Simulation summary

r2SCAN gives orthorhombic Mg3CaO4 in #47 a bulk modulus of 149 GPa.

r2SCAN predicts that orthorhombic RhFe5Ta6 in #71 has a field gradient Vzz (Rh) of -0.88 ×10²¹ V/m² and a field gradient's asymmetry (Rh) of 0.48.